MgCo2O3 (I4/mmm) / r2SCAN+U / largest atomic moment: 2.59 μB / magnetisation: 0.00 T / lead of parallel spins over the best other order: -65 meV per magnetic atom
film of InAs(110) (F4̄3m) on CdGeAs₂(101) (I4̄2d) / r2SCAN+rVV10 / work of separation: 0.663 J/m² / shortest distance across: 2.57 Å / interface dipole: -0.0978 eV
As₃Sc₁₀Si₃ (No. 189) / r²SCAN / absorption of a small sphere in water (400 to 700 nm): 15 μm²/μm³ / absorption of a small sphere in water (700 to 1350 nm): 6.2 μm²/μm³
InGaAl5P7 (R3m), neutral Al-on-P antisite (site 5 of 7), 42-atom cell / GGA-PBEsol / calculated widest gap near the Fermi level: 0.450 eV / calculated gap between filled and empty levels: 0.000 eV
CaMg2AgIn4 (R-3m) / r²SCAN / calculated band gap: 0.0 eV
Cu₂S₂SeSn (No. 9) / GGA-PBEsol / volume: 21 Å³ per atom
amorphous Sn₀.₅₃Ga₀.₂₅In₀.₂₂Ox / r2SCAN+rVV10 (remark: a learned potential made the glass) / mean Born charge (Ga): 3.07 e / mean Born charge (In): 3.38 e / mean Born charge (O): -2.08 e / mean Born charge (Sn): 4.07 e
Ni₂S₃Tl (No. 164) / r²SCAN / field gradient Vzz (Tl): -19.1 ×10²¹ V/m² / field gradient's asymmetry (Tl): 0.00 / field gradient Vzz (S): -4.18 ×10²¹ V/m² / field gradient's asymmetry (S): 0.16 / quadrupole coupling size (S): 7.02 MHz / highest NQR line (S): 3.52 MHz